Hf4PdAl [I422] by r²SCAN -> reflectance (λ = 450 nm) 49 %, reflectance (λ = 550 nm) 56 %, reflectance (λ = 633 nm) 60 %, reflectance (λ = 650 nm) 62 %
TaCoGe [Pnma] by r²SCAN -> reflectance (λ = 450 nm) 51 %, reflectance (λ = 550 nm) 51 %, reflectance (λ = 633 nm) 53 %, reflectance (λ = 650 nm) 53 %
Ho2Zn17 [R-3m] by r²SCAN -> reflectance (λ = 450 nm) 66 %, reflectance (λ = 550 nm) 58 %, reflectance (λ = 633 nm) 59 %, reflectance (λ = 650 nm) 60 %
SrPd6As2 [P4/mmm] by r²SCAN -> reflectance (λ = 450 nm) 56 %, reflectance (λ = 550 nm) 55 %, reflectance (λ = 633 nm) 57 %, reflectance (λ = 650 nm) 59 %
Y6Bi3Sb2Te [C2/m] by r2SCAN+rVV10 -> reflectance (λ = 450 nm) 39 %, reflectance (λ = 550 nm) 39 %, reflectance (λ = 633 nm) 39 %, reflectance (λ = 650 nm) 39 %
V6InGe [Pm-3] by r²SCAN -> reflectance (λ = 450 nm) 55 %, reflectance (λ = 550 nm) 57 %, reflectance (λ = 633 nm) 55 %, reflectance (λ = 650 nm) 55 %
Ba3SnBr2 [Immm] by r2SCAN+rVV10 -> reflectance (λ = 450 nm) 27 %, reflectance (λ = 550 nm) 27 %, reflectance (λ = 633 nm) 25 %, reflectance (λ = 650 nm) 25 %
BaCaSn3 [Cmcm] by r²SCAN -> reflectance (λ = 450 nm) 44 %, reflectance (λ = 550 nm) 41 %, reflectance (λ = 633 nm) 46 %, reflectance (λ = 650 nm) 47 %
Nb7Zn6 [R-3m] by r²SCAN -> reflectance (λ = 450 nm) 58 %, reflectance (λ = 550 nm) 59 %, reflectance (λ = 633 nm) 58 %, reflectance (λ = 650 nm) 59 %
SrPt4Sn12 [Im-3] by r²SCAN -> reflectance (λ = 450 nm) 59 %, reflectance (λ = 550 nm) 57 %, reflectance (λ = 633 nm) 48 %, reflectance (λ = 650 nm) 49 %
Pd5Cu6Au [Immm] by r²SCAN -> reflectance (λ = 450 nm) 55 %, reflectance (λ = 550 nm) 61 %, reflectance (λ = 633 nm) 64 %, reflectance (λ = 650 nm) 65 %
Ta2Pt9In [P4/mmm] by r²SCAN -> reflectance (λ = 450 nm) 60 %, reflectance (λ = 550 nm) 58 %, reflectance (λ = 633 nm) 55 %, reflectance (λ = 650 nm) 54 %
La2Ni4ZnP3 [P-4m2] by r²SCAN -> reflectance (λ = 450 nm) 44 %, reflectance (λ = 550 nm) 42 %, reflectance (λ = 633 nm) 44 %, reflectance (λ = 650 nm) 46 %
HfTi3As2P2 [P3m1] by r²SCAN -> reflectance (λ = 450 nm) 45 %, reflectance (λ = 550 nm) 48 %, reflectance (λ = 633 nm) 51 %, reflectance (λ = 650 nm) 51 %
Hf2RhPt [Pmc21] by r²SCAN -> reflectance (λ = 450 nm) 49 %, reflectance (λ = 550 nm) 47 %, reflectance (λ = 633 nm) 47 %, reflectance (λ = 650 nm) 47 %
Ni5Zn2Al [I4/mmm] by r²SCAN -> reflectance (λ = 450 nm) 50 %, reflectance (λ = 550 nm) 60 %, reflectance (λ = 633 nm) 65 %, reflectance (λ = 650 nm) 66 %
YScZn17 [R3m] by r²SCAN -> reflectance (λ = 450 nm) 65 %, reflectance (λ = 550 nm) 58 %, reflectance (λ = 633 nm) 58 %, reflectance (λ = 650 nm) 58 %
ScHfFe2 [Fm-3m] by r²SCAN -> reflectance (λ = 450 nm) 44 %, reflectance (λ = 550 nm) 55 %, reflectance (λ = 633 nm) 59 %, reflectance (λ = 650 nm) 58 %
Cu2AuAsSe4 [I-42m] by r²SCAN -> reflectance (λ = 450 nm) 35 %, reflectance (λ = 550 nm) 41 %, reflectance (λ = 633 nm) 36 %, reflectance (λ = 650 nm) 34 %
ScMnRu2 [P4/mmm] by r²SCAN -> reflectance (λ = 450 nm) 50 %, reflectance (λ = 550 nm) 50 %, reflectance (λ = 633 nm) 54 %, reflectance (λ = 650 nm) 56 %
Sc4Pd2ZnIn [R-3m] by r²SCAN -> reflectance (λ = 450 nm) 36 %, reflectance (λ = 550 nm) 34 %, reflectance (λ = 633 nm) 35 %, reflectance (λ = 650 nm) 36 %
YNiZn [Pmma] by r²SCAN -> reflectance (λ = 450 nm) 55 %, reflectance (λ = 550 nm) 56 %, reflectance (λ = 633 nm) 59 %, reflectance (λ = 650 nm) 60 %
Sr2Rh4ZnSn3 [P-4m2] by r²SCAN -> reflectance (λ = 450 nm) 54 %, reflectance (λ = 550 nm) 55 %, reflectance (λ = 633 nm) 59 %, reflectance (λ = 650 nm) 59 %
CaEu2AsBr3 [P4/mmm] by r2SCAN+rVV10 -> reflectance (λ = 450 nm) 18 %, reflectance (λ = 550 nm) 19 %, reflectance (λ = 633 nm) 19 %, reflectance (λ = 650 nm) 19 %
MgNb5Ru6 [Immm] by r²SCAN -> reflectance (λ = 450 nm) 60 %, reflectance (λ = 550 nm) 59 %, reflectance (λ = 633 nm) 58 %, reflectance (λ = 650 nm) 58 %
Ca2Rh5Ga2Sb [P4/mbm] by r²SCAN -> reflectance (λ = 450 nm) 42 %, reflectance (λ = 550 nm) 53 %, reflectance (λ = 633 nm) 59 %, reflectance (λ = 650 nm) 60 %
La4Rh7As6 [Im-3m] by r²SCAN -> reflectance (λ = 450 nm) 37 %, reflectance (λ = 550 nm) 46 %, reflectance (λ = 633 nm) 53 %, reflectance (λ = 650 nm) 54 %
BaPd [P63/mmc] by r²SCAN -> reflectance (λ = 450 nm) 35 %, reflectance (λ = 550 nm) 40 %, reflectance (λ = 633 nm) 43 %, reflectance (λ = 650 nm) 43 %
AgAl7 [P-1] by r²SCAN -> reflectance (λ = 450 nm) 85 %, reflectance (λ = 550 nm) 84 %, reflectance (λ = 633 nm) 82 %, reflectance (λ = 650 nm) 82 %
Sr2SnBi4 [P-4m2] by r2SCAN+rVV10 -> reflectance (λ = 450 nm) 53 %, reflectance (λ = 550 nm) 38 %, reflectance (λ = 633 nm) 43 %, reflectance (λ = 650 nm) 46 %
Ca2Cu2Zn3 [C2/m] by r²SCAN -> reflectance (λ = 450 nm) 56 %, reflectance (λ = 550 nm) 63 %, reflectance (λ = 633 nm) 71 %, reflectance (λ = 650 nm) 72 %
Sc2VCo3 [R-3m] by r²SCAN -> reflectance (λ = 450 nm) 61 %, reflectance (λ = 550 nm) 58 %, reflectance (λ = 633 nm) 56 %, reflectance (λ = 650 nm) 56 %